Computed values

Calculations on MgCa5 (space group Cmmm, orthorhombic) with r²SCAN yield a visible light transmittance of a 10 nm film of 62 %, a hyperbolic spectral bandwidth Δ(ħω) of 0.00 eV and a mean imaginary part of the interband dielectric function from 800 to 2500 nm of 22.

Calculations on Hg3YCs2F12 (space group R-3m, rhombohedral) with r²SCAN yield a visible light transmittance of a 10 nm film of 96 %, a hyperbolic spectral bandwidth Δ(ħω) of 0.38 eV and a mean imaginary part of the interband dielectric function from 800 to 2500 nm of 1.2.